According to r2SCAN, Cs3CuGe4 (Cmcm) has a crystal density of 4.37 g/cm3, a decomposition energy (negative if stable) of 97 meV per atom and a cohesive energy Ec of 2.85 eV per atom.